Simulation summary

r2SCANh predicts that In12Ga11Si2P23 in Cm has a unit cell volume of 2192 Å³, a number of formula units Z of 2 and a volume per atom of 22.83 Å³. r2SCAN+D3(BJ) predicts that Sn2Cu2Ca in C2/m, no. 12 has a cell volume (10 atoms) of 206.7 Å³. HSE06 predicts that GaLiSeS in I2_12_12_1, no. 24 has a cell volume V (Z = 4) of 345.7 Å³. r2SCAN+rVV10 gives K2AuInCl6 in P1 a cell volume of 276.3 Å³ and a number of atoms in the cell of 10. MACE-MPA-0 (machine-learned potential) predicts that C49 titanium disilicide in Cmcm, no. 63 has a unit cell volume (Z = 4) of 171.7 Å³. PBE gives Sr2HfZrO6 in I4/m a unit-cell volume of 282.4 Å³, a number of formula units Z of 2 and a volume per atom of 14.12 Å³. r2SCAN gives Sn3SiO8 in Immm, no. 71 a unit-cell volume of 264.3 Å³ and a number of atoms in the cell of 24. r2SCAN predicts that MgMo3 in Pm-3n, no. 223 has a cell volume (8 atoms) of 126.2 Å³. PBEsol predicts that NiRh4Hf3 in P4/mmm, no. 123 has a unit cell volume (Z = 1) of 124.6 Å³. SevenNet-0 (machine-learned potential) gives SnIn3Ag8 in Imm2, no. 44 a volume of the unit cell (24 atoms) of 475.8 Å³. PET-MAD-S 1.6 (machine-learned potential) predicts that LaGe in Cmcm has a unit cell volume of 427.3 Å³ and a number of formula units Z of 8. r2SCAN+SOC predicts that ZnBaGeSi2 in I-4m2, no. 119 has a unit cell volume (Z = 2) of 213.3 Å³. r2SCAN+rVV10 predicts that NbAgS3 in P-1, no. 2 has a conventional cell volume (10 atoms) of 190.2 Å³. r2SCAN gives ZnCdTe2 in Pmm2, no. 25 a volume of the conventional unit cell of 381.5 Å³, a number of formula units Z of 3 and a volume per atom of 31.79 Å³. PBEsol gives BeMg3N2O in P4/mmm, no. 123 a unit cell volume (Z = 1) of 71.70 Å³ and a volume per atom of 10.24 Å³. r2SCAN predicts that CsKSrBr4 in Imma has a volume of the unit cell of 1298 Å³ and a number of formula units Z of 4.